Computed values

1. monoclinic AlScPAs (Cm, no. 8): GGA-PBEsol unit cell volume (16 atoms) 318.2 Å³
2. monoclinic Al3CuLi2O6 (C2/m, no. 12): GGA-PBE unit cell volume 223.6 Å³, number of atoms in the cell 24